Computed values

SrNi9 (space group P-6, hexagonal) by r²SCAN => unit cell volume 444.0 Å³, number of formula units Z 3, volume per atom 14.80 Å³
NbVW2 (space group Fm-3m, cubic) by r2SCAN+SOC => unit cell volume 250.0 Å³, number of atoms in the cell 16
ordered Sn0.75Si0.25 (space group P-4m2, tetragonal) by GFN1-xTB (tight binding) => unit cell volume (4 atoms) 122.6 Å³
Sr2Pd5AuGa2 (space group P4mm, tetragonal) by GGA-PBEsol => unit cell volume (Z = 1) 195.0 Å³
ScVO3 (space group Pnma, orthorhombic) by r2SCAN+U => unit cell volume (Z = 4) 206.6 Å³, volume per atom 10.33 Å³
HfZr2TiO8 (space group C222, orthorhombic) by PET-OMAD-S (machine-learned potential) => unit cell volume 320.5 Å³, number of formula units Z 2
TaNbSe5 (space group Amm2, orthorhombic) by GGA-PBE => unit cell volume 408.4 Å³, number of atoms in the cell 14, volume per atom 29.17 Å³
YNiIn (space group P63/mmc) by GGA-PBEsol => unit cell volume (Z = 2) 119.1 Å³
Ag3TaS4 (space group I-42m, tetragonal) by r2SCAN+rVV10 => unit cell volume 369.8 Å³, number of formula units Z 2
LiMoOsGa (space group F-43m) by r²SCAN => unit cell volume (Z = 4) 219.6 Å³
metallic rhodium (Rh) (space group Fm-3m, cubic) by GGA-PBEsol => unit cell volume 54.02 Å³, number of atoms in the cell 4
BaPdPbSi2 (space group I4mm, tetragonal) by rSCAN => unit cell volume (Z = 2) 234.2 Å³, volume per atom 23.42 Å³
lithium aluminum disulfide (LiAlS2) (space group I-42d, tetragonal) by PET-OMat-S+D3(BJ) (machine-learned potential) => unit cell volume (16 atoms) 306.3 Å³
CsAg5Te3 (space group P4_2/mnm, tetragonal) by vdW-DF2 => unit cell volume 1155 Å³, number of atoms in the cell 36, volume per atom 32.08 Å³
Ta2Ni2AlIn (space group P-4m2) by HISS => unit cell volume 98.09 Å³, number of formula units Z 1
CsAlSe2 (space group C2/c, monoclinic) by r2SCAN+rVV10 => unit cell volume 532.2 Å³, number of formula units Z 4
NaLi3Cu2N2 (space group Pmm2) by HSE => unit cell volume 104.2 Å³, number of formula units Z 1, volume per atom 13.02 Å³
PdNi3GeSi3 (space group Pm, monoclinic) by PET-OMat-S (machine-learned potential) => unit cell volume (Z = 1) 106.0 Å³
Ta3HfO8 (space group Pmmm, orthorhombic) by GGA-PBEsol => unit cell volume (Z = 1) 142.7 Å³, volume per atom 11.89 Å³
SbAs3TeS5 (space group P21) by r2SCAN+D4 => unit cell volume (20 atoms) 524.4 Å³
KAu2As4 (space group I4/mmm, tetragonal) by r²SCAN => unit cell volume 363.2 Å³, number of formula units Z 2, volume per atom 25.94 Å³
zirconium oxide (ZrO2) (space group Cmcm, orthorhombic) by GGA-PBE => unit cell volume (36 atoms) 924.1 Å³
Ba2CaPbSe4 (space group P2/m, monoclinic) by GGA-PBEsol => unit cell volume (8 atoms) 247.0 Å³
Ru2CrSi (space group Fm-3m, cubic) by r²SCAN => unit cell volume (16 atoms) 203.2 Å³